Compound  Space group  Theory  Result
ScTiP₂  #166  MACE-MPA-0 (machine-learned potential)  cell volume (hexagonal axes) 200.4 Å³; number of atoms in the cell 12
SrMg₂H₆  #123  r²SCAN  cell volume 114.2 Å³; number of formula units Z 1; volume per atom 12.69 Å³
TiAgMoAl5  P4/mmm  PET-OMat-S (machine-learned potential)  cell volume 126.2 Å³; number of atoms in the cell 8
Mg₄Ta₂Ni₃Pd₃  #123  rev-vdW-DF2  cell volume (Z = 1) 179.1 Å³
Cu₂₉S₄  #99  r²SCAN+rVV10  cell volume 413.8 Å³; number of formula units Z 1
In₂CrTe₄  #5  r²SCAN+rVV10  cell volume 471.7 Å³; number of atoms in the cell 14
K2PdBr4  P4/mmm  PET-OMat-S (machine-learned potential)  cell volume (7 atoms) 252.5 Å³
Ag₄LaY  #216  r²SCAN  cell volume (Z = 4) 536.2 Å³
La₂Ni₂O₅  #84  r²SCAN+U  cell volume (Z = 2) 236.9 Å³
Ca₈Co  #225  PET-OMat-S (machine-learned potential)  cell volume (Z = 4) 1364 Å³
Sc₂TaNbO₈  #3  r²SCAN  cell volume 140.5 Å³; number of atoms in the cell 12
Ba4RhAu  C2/m  r²SCAN  cell volume 559.4 Å³; number of formula units Z 2
ZrCuAuZn  #216  PBEsol  cell volume (16 atoms) 255.8 Å³
Fe₄PtNi  #191  OFR2  cell volume 70.05 Å³; number of atoms in the cell 6
CrCo2Ge  Cmmm  PBEsol  cell volume (Z = 2) 91.62 Å³
K₂NaLiZn₂Te₄  #21  LDA  cell volume (20 atoms) 551.6 Å³
Zr₂Nb₂AlGa  #129  PBEsol  cell volume 224.2 Å³; number of atoms in the cell 12
double perovskite Cs₂AgInBr₆  #225  PET-OMAD-S (machine-learned potential)  cell volume 1301 Å³; number of formula units Z 4
Hf₂Ge  #140  r²SCAN  cell volume (Z = 4) 230.3 Å³
TiInSeS  #160  PBEsol  cell volume (hexagonal axes) 246.3 Å³; number of formula units Z 3; volume per atom 20.52 Å³
SrSiNbVO₈  #143  PET-OMat-S (machine-learned potential)  cell volume 175.1 Å³; number of formula units Z 1
WCS  #12  PET-MAD-S 1.6 (machine-learned potential)  cell volume 140.9 Å³; number of formula units Z 4
RbO3Cl  R3m  r²SCAN+D4  cell volume (hexagonal axes, 15 atoms) 254.3 Å³
KNbMoO₆  #31  r²SCAN  cell volume (18 atoms) 257.2 Å³